Computed values

triclinic C16H12Cl2O2S (P-1)
functional: r²SCAN+rVV10
electron mass (at 17° from the normal to the ab plane): 5.6 m_e
electron mass (at 19° from [1−10]): 14 m_e
electron mass (at 9° from [110]): 34 m_e

YRuGeSi (P21/m)
functional: r²SCAN
colour CIELAB (L*): 71
colour CIELAB (a*): -1
colour CIELAB (b*): -2
colour CIELAB (C*): 2

tetragonal titanium aluminum carbide (Ti8AlC4) (I4/m)
functional: r²SCAN
rms displacement along one axis at 0 K (Ti): 0.039 Å
rms displacement along one axis at 0 K (Al): 0.056 Å
rms displacement along one axis at 0 K (C): 0.052 Å

orthorhombic Pd-Au-Sn compound PdAu6Sn (Amm2)
functional: r²SCAN
electrons per atom (filled shells, Pd 4d): 9.5
band centre from the Fermi level (filled shells, Pd 4d): -2.45 eV
electrons per atom (filled shells, Au 5d): 9.7
band centre from the Fermi level (filled shells, Au 5d): -4.44 eV
electrons per atom (filled shells, Sn 5s): 1.6
band centre from the Fermi level (filled shells, Sn 5s): -7.60 eV

α″-Fe8N
functional: r²SCAN
formation energy: -0.06 eV per atom
observed: Fe8N (phase not stated): formation enthalpy = -11.286 kJ/mol (298 K)

CsC4O3N2H4I (P-1)
functional: r²SCAN
formation energy: -0.74 eV per atom

Ag3Ga/amorphous Al2O3 interface
functional: r²SCAN
remark: a learned potential made the glass; this method failed a lab check: effective work function on HfO₂
effective work function: 4.03 eV

orthorhombic AcIBr2 (Cmcm)
functional: r²SCAN+rVV10
nearest neighbours (Ac–Br): 3.17 Å
nearest neighbours (Ac–I): 3.42 Å